{"formula": "AlGaRa", "sg": "P-6m2", "xc": "DFT-PBEsol", "formation energy [eV/atom]": -0.24}